DFT results

Formula; Symmetry; Functional; Remark; Result
melt-quenched amorphous 53.6La2O3·28.2Al2O3·18.2HfO2; -; r2SCAN+rVV10; a learned potential made the glass; "density 5.738 g/cm^3; Young's modulus (Y) 90.286 GPa; mean number of nearest neighbours around a cation 5.853; average nearest-neighbor bond length 2.292 Å; E_form -3.591 eV/atom"
MgN4Si2Zn (10-1); P2_1, #4; DFT (r2SCAN); -; surface ionization potential 4.4 eV
LaLiSe2; R-3m, #166; r2SCAN+rVV10; -; "mean Bader effective charge QB of Li 0.91 e; mean Bader effective charge QB of La 1.83 e; mean Bader effective charge QB of Se -1.37 e"
PdSbSr; P-6m2, #187; r2SCAN+rVV10; -; atomic volume 27 Å³/atom
AuIrLa2; R-3m, #166; DFT (r2SCAN); -; "nearest-neighbour bond length d(La–Ir) 2.90 Å; nearest-neighbour bond length d(La–Au) 3.18 Å"
CuGaI4; P-42c; r2SCAN+rVV10; -; total magnetic moment per atom 0.0 μB/atom
BiGaHf2Pt2; I-42d, #122; DFT (r2SCAN); -; "band gap pressure coefficient 11.6 meV/GPa; calculated derivative of the band gap with respect to ln V -1.65 eV; calculated dE_g^dir/d ln V -1.65 eV; hydrostatic bulk modulus 142 GPa"
amorphous Ge14S47Se23Te16; -; r2SCAN+rVV10; a learned potential made the glass; "cv (harmonic, 500 K) 0.378 J/(g K); cv (harmonic, 600 K) 0.382 J/(g K)"